Computed values

We ran PBE+D3(BJ) on Sb4SeS (P-3m1) and found that its conventional cell volume (12 atoms) is 317.9 Å³ and its volume per atom is 26.49 Å³.

We ran DFT (PBEsol) on HfTi2Pt4Sb4 (I-42m) and found that its unit cell volume is 474.4 Å³, its number of formula units Z is 2 and its volume per atom is 21.56 Å³.

We ran DFT (PBEsol) on In₂RuFeSc₂ (Amm2, #38) and found that its cell volume V (12 atoms) is 206.9 Å³.

When Al₂₄MnTi₇ (P4/mmm, #123) is calculated with r2SCAN meta-GGA, the volume of the conventional unit cell (Z = 1) is 497.0 Å³.

We ran PBEsol+U on Cd₂CuC₁₀N₄O₈H₁₄Cl₄ (P1̄, #2) and found that its cell volume V (Z = 1) is 519.1 Å³.

We ran r2SCAN meta-GGA on Zr₆C (P3̄1m, #162) and found that its volume of the unit cell (Z = 1) is 148.9 Å³ and its volume per atom is 21.27 Å³.

We ran PET-OMat-S+D3(BJ) (machine-learned potential) on Al₂GaIn₃P₆ (P3m1, #156) and found that its unit-cell volume is 273.5 Å³ and its number of formula units Z is 1.

When ScBa₂HO₃ (I4mm, #107) is calculated with r2SCAN+rVV10, the unit cell volume (14 atoms) is 231.4 Å³ and the volume per atom is 16.53 Å³.